With r2SCAN, we obtain for Cd$_2$Hg$_2$SeS$_3$ [C2] a unit-cell volume of 424.5 Å³, a number of formula units Z of 2 and a volume per atom of 26.53 Å³.